Computed values

CsLi2CeCl6 (R-3) by PBE0 => cell volume V (hexagonal axes, Z = 3) 986.3 Å³
AuSn2Sb (R3m) by r²SCAN => cell volume V (hexagonal axes) 317.6 Å³, number of formula units Z 3, volume per atom 26.46 Å³
Fe₃InO₆ (Ia3̄) by r²SCAN+U => cell volume V (Z = 8) 887.2 Å³, volume per atom 11.09 Å³
Ba₃Ag₄Sn₄ (Immm) by r²SCAN => cell volume V 635.1 Å³, number of formula units Z 2, volume per atom 28.87 Å³
AlWO₄ (C2/m) by HSE => cell volume V 236.2 Å³, number of formula units Z 4
SrLaAsSe (P2/m) by GGA-PBEsol => cell volume V 234.3 Å³, number of formula units Z 2
Ge₃O₄ (Pbam) by MS-PBEl => cell volume V (14 atoms) 182.6 Å³
Ga₂PN (C2/m) by r²SCAN => cell volume V (Z = 4) 250.2 Å³, volume per atom 15.64 Å³
Ti₃Rh₂Au (P4/mmm) by r²SCAN => cell volume V (Z = 1) 93.18 Å³, volume per atom 15.53 Å³
ilmenite-type CaSnO₃ by rigid-ion Morse (force field) => cell volume V (hexagonal axes, 30 atoms) 401.2 Å³, volume per atom 13.37 Å³
Sr₃BiMn₂Ti₂O₁₂ (C2/m) by r²SCAN+U => cell volume V 467.2 Å³, number of atoms in the cell 40
Os₄GaGe₃ (R3) by r²SCAN+rVV10 => cell volume V (hexagonal axes) 344.6 Å³, number of atoms in the cell 24